Simulation summary

orthorhombic La₄PtIn₂Ge₃ (Immm) by GGA-PBE => magnetic moment per formula unit 0.00 μB
tetragonal Ba₈Sr₂₃ScO₃₂ (P4/mmm) by PBE0 => magnetic moment per formula unit 0.00 μB